Simulation summary

With r²SCAN, we obtain for Mg30CdZnO32 (space group P4/mmm) a 1D u_rms(Mg) at 298 K of 0.064 Å, a 1D u_rms(Cd) at 298 K of 0.058 Å, a 1D u_rms(Zn) at 298 K of 0.067 Å and a 1D u_rms(O) at 298 K of 0.064 Å.